First-principles data

r2SCAN meta-GGA run on monoclinic WScB₂ (#13) finished: mean Bader charge on scandium atoms = 1.50 e, mean Bader charge on tungsten atoms = 0.47 e, mean Bader charge on boron atoms = -0.98 e
r2SCAN meta-GGA run on hexagonal Ir₃RuNi₃ (#176) finished: mean Bader charge on nickel atoms = 0.19 e, mean Bader charge on ruthenium atoms = 0.31 e, mean Bader charge on iridium atoms = -0.29 e
r2SCAN meta-GGA run on K3LiAuO4 (C2/c) finished: mean Bader charge on potassium atoms = 0.83 e, mean Bader charge on lithium atoms = 0.88 e, mean Bader charge on gold atoms = 1.07 e, mean Bader charge on oxygen atoms = -1.11 e
r²SCAN+rVV10 run on tetragonal Cd₂RbCs₂Cl₇ (#139) finished: mean Bader charge on cesium atoms = 0.87 e, mean Bader charge on rubidium atoms = 0.89 e, mean Bader charge on cadmium atoms = 1.23 e, mean Bader charge on chlorine atoms = -0.73 e
r2SCAN meta-GGA run on La3Rh4Sn4 (I-43m) finished: mean Bader charge on lanthanum atoms = 1.39 e, mean Bader charge on rhodium atoms = -0.90 e, mean Bader charge on tin atoms = -0.14 e
r2SCAN meta-GGA run on tetragonal InPd₂Mg (#123) finished: mean Bader charge on magnesium atoms = 1.59 e, mean Bader charge on palladium atoms = -1.08 e, mean Bader charge on indium atoms = 0.56 e
r²SCAN+rVV10 run on monoclinic C₁₇H₁₆N₄ (#7) finished: mean Bader charge on carbon atoms = 0.25 e, mean Bader charge on hydrogen atoms = 0.05 e, mean Bader charge on nitrogen atoms = -1.26 e
r2SCAN meta-GGA run on orthorhombic Zn₂Au₃Ba₂ (#63) finished: mean Bader charge on barium atoms = 1.30 e, mean Bader charge on gold atoms = -0.96 e, mean Bader charge on zinc atoms = 0.13 e
r2SCAN meta-GGA run on monoclinic ZnBa₂F₆ (#14) finished: mean Bader charge on barium atoms = 1.73 e, mean Bader charge on zinc atoms = 1.47 e, mean Bader charge on fluorine atoms = -0.82 e
r2SCAN meta-GGA run on monoclinic Dy₄B₄O₁₁F₂ (#15) finished: mean Bader charge on dysprosium atoms = 2.29 e, mean Bader charge on boron atoms = 2.42 e, mean Bader charge on oxygen atoms = -1.56 e, mean Bader charge on fluorine atoms = -0.84 e
r2SCAN meta-GGA run on Pr5Ge3C (P63/mcm) finished: mean Bader charge on praseodymium atoms = 1.46 e, mean Bader charge on germanium atoms = -1.78 e, mean Bader charge on carbon atoms = -1.94 e
r2SCAN meta-GGA run on monoclinic RhCa₂K₃O₆ (#12) finished: mean Bader charge on potassium atoms = 0.81 e, mean Bader charge on calcium atoms = 1.55 e, mean Bader charge on rhodium atoms = 1.75 e, mean Bader charge on oxygen atoms = -1.21 e
r²SCAN+rVV10 run on triclinic InBrCl₂ (#2) finished: mean Bader charge on indium atoms = 1.67 e, mean Bader charge on bromine atoms = -0.49 e, mean Bader charge on chlorine atoms = -0.59 e
r2SCAN meta-GGA run on genthelvite (Be₃Zn₄Si₃O₁₂S) finished: mean Bader charge on zinc atoms = 1.28 e, mean Bader charge on beryllium atoms = 1.76 e, mean Bader charge on silicon atoms = 3.32 e, mean Bader charge on oxygen atoms = -1.62 e, mean Bader charge on sulfur atoms = -0.96 e
r²SCAN+rVV10 run on monoclinic La₄GeSb₂Te (#10) finished: mean Bader charge on lanthanum atoms = 1.57 e, mean Bader charge on germanium atoms = -1.79 e, mean Bader charge on antimony atoms = -1.59 e, mean Bader charge on tellurium atoms = -1.32 e
r2SCAN meta-GGA run on Cs3Rh2O4 (Cmcm) finished: mean Bader charge on cesium atoms = 0.82 e, mean Bader charge on rhodium atoms = 0.91 e, mean Bader charge on oxygen atoms = -1.07 e
r2SCAN meta-GGA run on monoclinic ScSe₂ (#12) finished: mean Bader charge on scandium atoms = 1.79 e, mean Bader charge on selenium atoms = -0.90 e
r²SCAN+U run on monoclinic TiLaSi₂O₇ (#5) finished: mean Bader charge on lanthanum atoms = 2.23 e, mean Bader charge on titanium atoms = 2.13 e, mean Bader charge on silicon atoms = 3.32 e, mean Bader charge on oxygen atoms = -1.57 e
r2SCAN meta-GGA run on FePt12Ga3 (P4/mmm) finished: mean Bader charge on iron atoms = 1.07 e, mean Bader charge on platinum atoms = -0.34 e, mean Bader charge on gallium atoms = 0.99 e
r²SCAN+rVV10 run on monoclinic VNiSe₄ (#8) finished: mean Bader charge on nickel atoms = 0.52 e, mean Bader charge on vanadium atoms = 1.41 e, mean Bader charge on selenium atoms = -0.48 e
r2SCAN meta-GGA run on monoclinic V₂ZrBaO₈ (#12) finished: mean Bader charge on barium atoms = 1.71 e, mean Bader charge on zirconium atoms = 2.75 e, mean Bader charge on vanadium atoms = 2.27 e, mean Bader charge on oxygen atoms = -1.12 e
r²SCAN+rVV10 run on triclinic C₂₄H₂₀O₁₀S₂ (#2) finished: mean Bader charge on carbon atoms = 0.09 e, mean Bader charge on hydrogen atoms = 0.21 e, mean Bader charge on oxygen atoms = -1.33 e, mean Bader charge on sulfur atoms = 3.40 e
r2SCAN meta-GGA run on orthorhombic Al₂PtCa (#63) finished: mean Bader charge on calcium atoms = 1.38 e, mean Bader charge on platinum atoms = -3.87 e, mean Bader charge on aluminum atoms = 1.24 e
r2SCAN meta-GGA run on hexagonal Ir₆MgP₄ (#187) finished: mean Bader charge on magnesium atoms = 1.69 e, mean Bader charge on iridium atoms = -0.28 e, mean Bader charge on phosphorus atoms = 0.00 e
r²SCAN+rVV10 run on orthorhombic AuRb₂F (#62) finished: mean Bader charge on rubidium atoms = 0.83 e, mean Bader charge on gold atoms = -0.78 e, mean Bader charge on fluorine atoms = -0.88 e
r²SCAN+rVV10 run on hexagonal TlCs₆Te₄ (#186) finished: mean Bader charge on cesium atoms = 0.74 e, mean Bader charge on thallium atoms = 0.32 e, mean Bader charge on tellurium atoms = -1.19 e
r²SCAN+rVV10 run on monoclinic B₈S₁₆ (#14) finished: mean Bader charge on boron atoms = 1.76 e, mean Bader charge on sulfur atoms = -0.88 e
r2SCAN meta-GGA run on BaIn4 (C2/m) finished: mean Bader charge on barium atoms = 1.20 e, mean Bader charge on indium atoms = -0.30 e
r²SCAN+U run on tetragonal FeCoCuF₆ (#102) finished: mean Bader charge on copper atoms = 1.36 e, mean Bader charge on cobalt atoms = 1.56 e, mean Bader charge on iron atoms = 1.70 e, mean Bader charge on fluorine atoms = -0.77 e
r2SCAN meta-GGA run on Mg2CuAu3 (Cmmm) finished: mean Bader charge on magnesium atoms = 1.63 e, mean Bader charge on copper atoms = 0.28 e, mean Bader charge on gold atoms = -1.18 e
r2SCAN meta-GGA run on orthorhombic Pt₃CoFe₂ (#65) finished: mean Bader charge on iron atoms = 0.79 e, mean Bader charge on cobalt atoms = 0.54 e, mean Bader charge on platinum atoms = -0.71 e
r2SCAN meta-GGA run on triclinic NaCuI₃O₉ (#2) finished: mean Bader charge on sodium atoms = 0.91 e, mean Bader charge on copper atoms = 1.29 e, mean Bader charge on iodine atoms = 2.68 e, mean Bader charge on oxygen atoms = -1.14 e